Computed values

Al₂MgO₆Sn [No. 164] was studied in SevenNet-0 (machine-learned potential), where its volume of the conventional unit cell (Z = 1) equals 119.4 Å³ and its volume per atom equals 11.94 Å³. ilmenite NiO₃Ti [No. 148] was studied in SevenNet-l3i5 (machine-learned potential), where its volume of the conventional unit cell (hexagonal axes) equals 311.6 Å³ and its number of formula units Z equals 6. Within r²SCAN+D3(BJ), Cu₂In₃PdY₃ [No. 189] is found to have a cell volume V (9 atoms) of 188.0 Å³. ordered Sn₀.₂₅Ge₀.₇₅S₀.₅Se₁.₅ [No. 6] was studied in optB88-vdW, where its volume of the unit cell (12 atoms) equals 286.7 Å³. ordered KMg₀.₅Zn₀.₅AuSe₂ [No. 21] was studied in r²SCAN+D3(BJ), where its unit-cell volume equals 520.6 Å³, its number of atoms in the cell equals 20 and its volume per atom equals 26.03 Å³. Within DFT (r2SCAN), stannite Ag₂SnTe₄Zn is found to have a unit cell volume of 515.4 Å³ and a number of atoms in the cell of 16. Within DFT (r2SCAN), Zn3HgW2O8 [P1] is found to have a unit cell volume of 195.5 Å³, a number of atoms in the cell of 14 and a volume per atom of 13.97 Å³. Sr2ZrHfO6 [Fm-3m] was studied in DFT (r2SCAN), where its conventional cell volume equals 564.7 Å³ and its number of atoms in the cell equals 40. Ti2HfMo2 [R-3m] was studied in DFT (PBEsol), where its unit cell volume (hexagonal axes, Z = 3) equals 250.9 Å³ and its volume per atom equals 16.73 Å³. CdSSnTe [No. 8] was studied in BEEF-vdW, where its unit-cell volume equals 535.8 Å³ and its number of formula units Z equals 4. Cu₃NaO₂ [No. 3] was studied in HISS, where its cell volume V equals 174.0 Å³, its number of atoms in the cell equals 12 and its volume per atom equals 14.50 Å³. Within DFT (PBEsol), Hf₂O [No. 164] is found to have a cell volume V (Z = 1) of 45.12 Å³ and a volume per atom of 15.04 Å³. LiNbO3-type GeO₃Zn [No. 161] was studied in rigid-ion Morse (force field), where its unit-cell volume (hexagonal axes) equals 283.4 Å³, its number of formula units Z equals 6 and its volume per atom equals 9.446 Å³. O₄TaY [No. 115] was studied in DFT (PBE), where its unit cell volume equals 69.82 Å³, its number of atoms in the cell equals 6 and its volume per atom equals 11.64 Å³. Within hybrid DFT (HSE06), CaH4O2BrCl [Cm] is found to have a unit cell volume (18 atoms) of 331.4 Å³. Within DFT (r2SCAN), Ag₃In₃PbSb [No. 6] is found to have a conventional cell volume of 196.6 Å³, a number of atoms in the cell of 8 and a volume per atom of 24.57 Å³. Within DFT (r2SCAN), AlNi₃Sn [No. 166] is found to have a volume of the unit cell (hexagonal axes, 30 atoms) of 384.9 Å³ and a volume per atom of 12.83 Å³. PbNb2O2F8 [P-1] was studied in r²SCAN+rVV10, where its unit cell volume (13 atoms) equals 228.4 Å³. Ba₂GeTe₃ [No. 164] was studied in SevenNet-0 (machine-learned potential), where its unit-cell volume (12 atoms) equals 451.3 Å³. Within AM05, AgAlS₂ [No. 160] is found to have a conventional cell volume (hexagonal axes, 12 atoms) of 218.6 Å³ and a volume per atom of 18.21 Å³. Within SG4, YRu2Cd3 [P6/mmm] is found to have a unit cell volume of 117.1 Å³ and a number of formula units Z of 1. Within HSE12s, Sr2Ga2Al [Immm] is found to have a cell volume of 285.0 Å³ and a number of atoms in the cell of 10. GeSe₂ [No. 122] was studied in DFT (r2SCAN), where its conventional cell volume (12 atoms) equals 338.4 Å³. Within DFT (r2SCAN), O₄SiSn [No. 216] is found to have a cell volume V of 533.7 Å³ and a number of formula units Z of 4.